According to r²SCAN, AlZrNi2 (space group Fm-3m, #225) has a TCR at 300 K of 0.35 % per K, a ρ(77 K) of 12 μΩ cm, an electrical resistivity ρ at 300 K of a 8 nm wire oriented along the most favourable of the three axes of 64 μΩ cm, an electronic mean free path λ at T = 300 K weighted by contribution to the current of 2.0 nm, a τ_Drude (300 K) of 4.1 fs and a Wiedemann–Franz estimate of κe at T = 300 K of 13 W m⁻¹ K⁻¹.

According to PBEsol + spin-orbit coupling, face-centered cubic Ir has a TCR at 300 K of 0.36 % per K, a ρ(77 K) of 0.73 μΩ cm, an electrical resistivity ρ at 300 K of a 8 nm wire oriented along the most favourable of the three axes of 11 μΩ cm, an electronic mean free path λ at T = 300 K weighted by contribution to the current of 8.2 nm, a τ_Drude (300 K) of 9.6 fs and a Wiedemann–Franz estimate of κe at T = 300 K of 150 W m⁻¹ K⁻¹.